Simulation summary

compound	space group	functional	result
orthorhombic ScNiRhAu	Pmmm	DFT (r2SCAN)	unit-cell volume 59.60 Å³; number of atoms in the cell 4
cubic CsPbBr₃	-	DFT-PBE	unit-cell volume 215.3 Å³; number of atoms in the cell 5; volume per atom 43.06 Å³
AcPdGe3	I4mm	DFT (r2SCAN)	unit-cell volume 211.6 Å³; number of formula units Z 2; volume per atom 21.16 Å³
ZrNbCGe	P-3m1	DFT (r2SCAN)	unit-cell volume 123.4 Å³; number of formula units Z 2; volume per atom 15.43 Å³
monoclinic Bi₂Mo₃O₁₀(TeO₃)₂	C2/c	DFT (r2SCAN)	unit-cell volume (92 atoms) 1282 Å³
rhombohedral Ga₂SnI₆	R3	rev-vdW-DF2	unit-cell volume (hexagonal axes) 1081 Å³; number of formula units Z 3
stannite Cu2ZnGeS4	I-42m	DFT-PBEsol	unit-cell volume 290.8 Å³; number of formula units Z 2; volume per atom 18.18 Å³
AgIn	P6/mmm	DFT-PBEsol	unit-cell volume (6 atoms) 133.2 Å³
trigonal Zn₂AsBr	P3m1	DFT-PBE	unit-cell volume 110.1 Å³; number of formula units Z 1; volume per atom 27.52 Å³
trigonal HfTaGaC	P3̄m1	r2SCAN+SOC	unit-cell volume (Z = 2) 120.9 Å³
tetragonal TlAlTe₂	I4/mcm	DFT (r2SCAN)	unit-cell volume 512.5 Å³; number of formula units Z 4
rock-salt SnTe	Fm3̄m	DFT (r2SCAN)	unit-cell volume 258.8 Å³; number of formula units Z 4
tetragonal LaTaVGe₂	I4̄m2	DFT (r2SCAN)	unit-cell volume 200.0 Å³; number of atoms in the cell 10
La2LuAlO6	I4/m	DFT-PBEsol	unit-cell volume (20 atoms) 250.0 Å³; volume per atom 12.50 Å³
cubic Ba₂ZrSnO₆	Fm3̄m	DFT-PBE	unit-cell volume 600.7 Å³; number of atoms in the cell 40
cubic Tl₃Ag	Fm3̄m	MACE-MPA-0 (machine-learned potential)	unit-cell volume 444.4 Å³; number of atoms in the cell 16